Computed values

When orthorhombic Gd<sub>3</sub>CuO<sub>6</sub> (Cmmm) is calculated with r2SCAN+U, the conventional cell volume is 285.2 Å³ and the number of formula units Z is 2.